DFT results

[DFT-r2SCAN] La2Mn2Si2N (space group C2/m, monoclinic): E_hull = 35 meV/atom, cohesive energy Ec = 4.92 eV per atom, DOS at EF = 0.28 per eV per atom, Sommerfeld parameter γ from the bare DOS at EF = 4.62 mJ/(mol K²), calculated density = 5.79 g/cm3
[DFT-r2SCAN] Ce6Mg23Sb (space group Fm-3m, cubic): E_hull = 0.0 meV/atom, cohesive energy Ec = 2.36 eV per atom, DOS at EF = 0.71 per eV per atom, Sommerfeld parameter γ from the bare DOS at EF = 50.1 mJ/(mol K²), calculated density = 3.23 g/cm3
[DFT-r2SCAN] RbCu3F6 (space group C2): E_hull = 87 meV/atom, cohesive energy Ec = 3.70 eV per atom, DOS at EF = 0.26 per eV per atom, Sommerfeld parameter γ from the bare DOS at EF = 6.1 mJ/(mol K²), calculated density = 4.54 g/cm3
[DFT-r2SCAN] Pd3AuAs8 (space group R-3, rhombohedral): E_hull = 8 meV/atom, cohesive energy Ec = 3.48 eV per atom, DOS at EF = 0.32 per eV per atom, Sommerfeld parameter γ from the bare DOS at EF = 9.0 mJ/(mol K²), calculated density = 8.24 g/cm3, formation energy per atom including spin-orbit coupling = -0.267 eV per atom
[DFT-r2SCAN] PdSbO4 (space group Cmmm, orthorhombic): E_hull = 34 meV/atom, cohesive energy Ec = 4.02 eV per atom, DOS at EF = 0.19 per eV per atom, Sommerfeld parameter γ from the bare DOS at EF = 2.64 mJ/(mol K²), calculated density = 6.98 g/cm3, formation energy per atom including spin-orbit coupling = -1.014 eV per atom
[r²SCAN+U] K8Li3Cr4O16 (space group P1): E_hull = 39 meV/atom, DOS at EF = 0.29 per eV per atom, Sommerfeld parameter γ from the bare DOS at EF = 21.1 mJ/(mol K²), calculated density = 2.70 g/cm3
[DFT-r2SCAN] Sr3RhZn2 (space group Pnma, orthorhombic): E_hull = 3 meV/atom, cohesive energy Ec = 2.61 eV per atom, DOS at EF = 0.57 per eV per atom, Sommerfeld parameter γ from the bare DOS at EF = 8.10 mJ/(mol K²), calculated density = 4.56 g/cm3
[DFT-r2SCAN] Y3Au4Ge2Si2 (space group Immm, orthorhombic): E_hull = 33 meV/atom, cohesive energy Ec = 4.67 eV per atom, DOS at EF = 0.17 per eV per atom, Sommerfeld parameter γ from the bare DOS at EF = 4.4 mJ/(mol K²), calculated density = 9.76 g/cm3, formation energy per atom including spin-orbit coupling = -0.767 eV per atom
[DFT-r2SCAN] LaAlGe2 (space group P-3m1): E_hull = 5 meV/atom, cohesive energy Ec = 4.45 eV per atom, DOS at EF = 0.38 per eV per atom, Sommerfeld parameter γ from the bare DOS at EF = 3.60 mJ/(mol K²), calculated density = 5.60 g/cm3
[DFT-r2SCAN] Ba8RhAg2Au (space group P2/m, monoclinic): E_hull = 26 meV/atom, cohesive energy Ec = 2.86 eV per atom, DOS at EF = 0.67 per eV per atom, Sommerfeld parameter γ from the bare DOS at EF = 19.0 mJ/(mol K²), calculated density = 4.63 g/cm3, formation energy per atom including spin-orbit coupling = -0.284 eV per atom
[DFT-r2SCAN] PdAg4Au3 (space group C2/m, monoclinic): E_hull = 24 meV/atom, cohesive energy Ec = 3.31 eV per atom, DOS at EF = 0.29 per eV per atom, Sommerfeld parameter γ from the bare DOS at EF = 5.44 mJ/(mol K²), calculated density = 13.75 g/cm3, formation energy per atom including spin-orbit coupling = -0.077 eV per atom
[DFT-r2SCAN] Sr2Au3P (space group Pmm2, orthorhombic): E_hull = 54 meV/atom, cohesive energy Ec = 3.74 eV per atom, DOS at EF = 0.29 per eV per atom, Sommerfeld parameter γ from the bare DOS at EF = 4.14 mJ/(mol K²), calculated density = 8.96 g/cm3, formation energy per atom including spin-orbit coupling = -0.874 eV per atom